Calculated properties

r2SCAN0 gives iron(II) iodide (FeI2) (P-3m1, #164) a unit-cell volume of 102.3 Å³ and a number of atoms in the cell of 3.